Calculated properties

r2SCAN gives AgAu$_{6}$In [Amm2, #38] a bare Drude plasma energy of 7.47 eV, a plasmonic quality factor −ε$_{1}$/ε$_{2}$ at 633 nm of 1.7, a solar absorptance of an opaque sample of 20 %, a daylight transmittance of a 10 nm film of 42 %, a hyperbolic bandwidth of 0.00 eV and an average interband contribution to Im(ε) in the 800–2500 nm range of 25.